First-principles data

Zr$_{3}$CSbN in P-3m1 was studied in r2SCAN, where its plasma energy equals 4.26 eV, its rms electron group velocity at E$_{F}$ equals 4.62 ×10⁵ m/s, its product of electrical resistivity ρ and carrier mean free path λ equals 13.8 ×10⁻¹⁶ Ω m², its minimum plasma frequency equals 3.75 eV, its maximum Drude plasma frequency equals 4.49 eV and its product of resistivity and electron mean free path along the most favourable axis equals 12.6 ×10⁻¹⁶ Ω m².
Sm2US5 in Pnma was studied in r2SCAN shifted to the HSE06 gap, where its a-axis refractive index at 589 nm equals 2.89, its refractive index along the b axis at 589 nm equals 2.99 and its refractive index n$_{c}$ at 589 nm equals 2.94.
Within r2SCAN, BaPd$_{2}$S$_{4}$ (barium palladium sulfide) in P2$_{1}$/m (temp. 600 K) is found to have a percentage ratio of third-order to harmonic forces under classical thermal sampling of 25, a percent of heat-carrying phonon scattering due to four-phonon processes of 13 and a percentage of lattice thermal conductivity from wave-like tunnelling of 12.
Within G0W0+BSE, Cs2GeF6 in Fm-3m is found to have an E$_{b}$ (lowest direct exciton) of 2.777 eV, a lowest dipole-allowed exciton energy of 8.874 eV and a RI at 589 nm (incl. excitons) of 1.446.
LaYSi$_{2}$ (lanthanum yttrium silicide) in Amm2 was studied in r2SCAN, where its d(log moment)/d(log volume) equals -0.02 and its B equals 79.0 GPa.
Within r2SCAN, CrPt$_{2}$Cu intermetallic in P4/mmm is found to have a ρλ product along the least favorable axis of 12.9 ×10⁻¹⁶ Ω m² and a degree of spin polarization of the current of 40 %.
Within r2SCAN, BaAu4Al4 in I4/m is found to have an incompressibility of 90 GPa.
Within r2SCAN+rVV10 with HSE06 band edges, Tb$_{2}$O$_{2}$Te(101) on Si(111) (remark: 4f levels left out) is found to have a barrier height for holes going from Tb$_{2}$O$_{2}$Te to Si of -0.0750 eV and a barrier height for electrons going from Si to Tb$_{2}$O$_{2}$Te of 0.574 eV.
Within r2SCAN, Ta$_{2}$V$_{3}$W intermetallic in R-3m is found to have a calculated band-gap energy (incl. SOC) of 0.00 eV.
Within r2SCAN, Ca$_{4}$BiO(PO$_{4}$)$_{3}$ in P2$_{1}$/m is found to have a Bader partial charge averaged over Ca sites of 1.66 e, a Bader partial charge averaged over Bi sites of 2.02 e, a Bader partial charge averaged over P sites of 3.86 e and a Bader partial charge averaged over O sites of -1.56 e.
Within r2SCAN, the (100) facet of Y$_{2}$NiRu intermetallic in P4/mmm (half a layer of NiRu termination above 2 Y) is found to have an E$_{surf}$ of 1.83 J m⁻².
Electrons in chalcopyrite magnesium germanium arsenide was studied in PBEsol on HSE06 bands, where its a-axis drift mobility (300 K) equals 3600 cm²/Vs and its μ$_{drift}$ (∥ c, 300 K) equals 4100 cm²/Vs.
Within r2SCAN shifted to the HSE06 gap, RbAlTi$_{2}$O$_{6}$ (rubidium aluminum titanium oxide) in C2/c is found to have an E$_{onset}$ (direct absorption, α = 1/μm) of 4.91 eV, a calculated E$_{onset}$ − E$_{g}$ of 0.05 eV, an E$_{onset}$ (direct absorption, α = 10/μm) of 5.36 eV, an α$_{dir}$(589 nm) of 0.00 per μm and a photovoltaic efficiency limit of a 0.5 μm film from direct optical transitions of 0.0 %.
Rb2TiSi3O9 in P63/m (at 300 K) was studied in r2SCAN, where its 50% thermal conductivity accumulation frequency at 100 nm grain size equals 107 cm⁻¹ and its 90% thermal conductivity accumulation frequency at 100 nm grain size equals 417 cm⁻¹.
BaMg$_{2}$Cl$_{6}$ (barium magnesium chloride) in P-31m was studied in r2SCAN+rVV10, where its V$_{zz}$(Ba) equals -3.90 ×10²¹ V/m², its asymmetry parameter η of the Ba EFG tensor equals 0.00, its magnitude of C$_{Q}$(Ba) equals 22.2 MHz, its max. NQR freq. (Ba) equals 11.1 MHz, its V$_{zz}$(Mg) equals 0.00 ×10²¹ V/m² and its V$_{zz}$(Cl) equals -4.97 ×10²¹ V/m².
Within r2SCAN, Rb$_{2}$Ag$_{4}$S$_{3}$ (rubidium silver sulfide) in C2/m is found to have a formation energy of -0.60 eV/atom.
NaSmSe2 in R-3m was studied in r2SCAN+SOC, where its ratio of a-axis electrical conductivity to relaxation time at 900 K without doping equals 5e-05 ×10¹⁸ per Ω m s and its intrinsic c-axis conductivity normalised by the relaxation time τ at 900 K equals 3.5e-05 ×10¹⁸ per Ω m s.
Within r2SCAN+rVV10, (NH$_{4}$)$_{4}$P$_{2}$O$_{7}$ in C2/c is found to have an electron effective mass at 7° from c* of 0.52 m_e, an electron mass 7° off the a-axis of 0.53 m_e and an electron m* (∥ b) of 0.54 m_e.
Sc$_{4}$TcTl$_{3}$ intermetallic in P4/mmm was studied in r2SCAN, where its plasma energy equals 3.83 eV, its rms electron group velocity at E$_{F}$ equals 4.37 ×10⁵ m/s, its product of electrical resistivity ρ and carrier mean free path λ equals 17.2 ×10⁻¹⁶ Ω m², its minimum plasma frequency equals 2.82 eV, its maximum Drude plasma frequency equals 4.25 eV and its product of resistivity and electron mean free path along the most favourable axis equals 15.2 ×10⁻¹⁶ Ω m².
Ba3Sr2Ca3 in Immm was studied in r2SCAN, where its density ρ equals 2.67 g/cm3.
Within r2SCAN, Hf$_{5}$Ga$_{2}$Bi intermetallic in I4/mcm is found to have a N(E$_{F}$) including spin-orbit coupling of 0.84 per eV per atom.
Within r2SCAN, tricobalt nitride in P6$_{3}$22 (under biaxial strain of -2.25% in the (11-20) plane) (remark: doubtful; without LO-TO splitting) is found to have a top zone-centre optical mode of 587 cm⁻¹.
Ca$_{5}$PbTe$_{6}$ (calcium lead telluride) in C2/m was studied in r2SCAN+rVV10, where its V$_{zz}$(Pb) equals 0.38 ×10²¹ V/m² and its asymmetry parameter η of the Pb EFG tensor equals 0.27.
Within r2SCAN, the (111) facet of HfZr$_{3}$Ga$_{2}$ intermetallic in Fmm2 (Hf termination above Ga) is found to have a work function of 3.72 eV.
Within r2SCAN+rVV10, the (110) surface of Na2BSO4F3 in P-1 is found to have an E$_{surf}$ of 0.36 J m⁻².
Within HSE06+SOC, holes in SnGe(PO$_{4}$)$_{2}$ in C2/m is found to have a S at carrier concentration 1e+18 cm⁻³ and T = 900 K of 803 uV/K, a S at carrier concentration 1e+19 cm⁻³ and T = 900 K of 605 uV/K, a S at carrier concentration 1e+20 cm⁻³ and T = 900 K of 406 uV/K and a S at carrier concentration 1e+21 cm⁻³ and T = 900 K of 209 uV/K.
Within r2SCAN+U+rVV10 shifted to the HSE06 gap, CsNaMnCl$_{6}$ (cesium sodium manganese chloride) in P312 is found to have a calculated E$_{onset}$ − E$_{g}$ of 0.10 eV, an E$_{onset}$ (direct absorption, α = 10/μm) of 2.80 eV, an α$_{dir}$(589 nm) of 0.00 per μm and a photovoltaic efficiency limit of a 0.5 μm film from direct optical transitions of 11.8 %.
Ir$_{3}$Co intermetallic in C2/m (spin spiral with a rotation angle of 120°) was studied in vdW-DF2 (remark: doubtful), where its energy relative to the state initialized with parallel spins equals 30.96 meV per Co atom.
Within PBE, cubic cobalt(II,III) oxide is found to have a maximum Gamma-point phonon wavenumber with the LO-TO correction of 619 cm⁻¹.
LaAg2SnGe in I4mm was studied in r2SCAN, where its Bader partial charge averaged over La sites equals 1.54 e, its Bader partial charge averaged over Ag sites equals -0.31 e, its Bader partial charge averaged over Sn sites equals -0.35 e and its Bader partial charge averaged over Ge sites equals -0.56 e.
Within r2SCAN shifted to the HSE06 gap, BaPaMoO6 in P-31c is found to have a calculated E$_{onset}$ − E$_{g}$ of 0.00 eV, an E$_{onset}$ (direct absorption, α = 10/μm) of 3.29 eV, an α$_{dir}$(589 nm) of 3.6 per μm and a photovoltaic efficiency limit of a 0.5 μm film from direct optical transitions of 18.9 %.
Within r2SCAN+SOC, holes in Bi$_{3}$ScO$_{6}$ (bismuth scandium oxide) in P2$_{1}$/c is found to have a S at carrier concentration 1e+18 cm⁻³ and T = 900 K of 779 uV/K, a S at carrier concentration 1e+19 cm⁻³ and T = 900 K of 580 uV/K, a S at carrier concentration 1e+20 cm⁻³ and T = 900 K of 383 uV/K and a S at carrier concentration 1e+21 cm⁻³ and T = 900 K of 190 uV/K.